Computed values

| Formula | Symmetry | System | Method | Remark | Result |
|---|---|---|---|---|---|
| hexagonal BaAuAs | P6₃/mmc | electrons in the conduction band | r²SCAN + spin-orbit coupling | The undoped crystal's own electrons and holes change the coefficient by 10 μV/K or more up to 10²⁰ per cm³ at 300 K, up to 10²⁰ at 600 K and up to 10²⁰ at 900 K, and the second set's often at heavier doping and lower temperature too. Those values, of which some even have their sign reversed, hang on the overlap, and on giving electrons and holes the same relaxation time. r2SCAN can close a real gap | 300 K Seebeck coefficient when doped to 1e+18 carriers per cubic centimeter 14 μV K⁻¹; 300 K Seebeck coefficient when doped to 1e+19 carriers per cubic centimeter 11 μV K⁻¹; 300 K Seebeck coefficient when doped to 1e+20 carriers per cubic centimeter -45 μV K⁻¹; 300 K Seebeck coefficient when doped to 1e+21 carriers per cubic centimeter -23 μV K⁻¹ |
| Ru₃Fe/a-HfO₂ gate stack | - | - | r2SCAN | a learned potential made the glass; this method failed a lab check: effective work function on HfO₂ | effective metal work function 4.384 eV |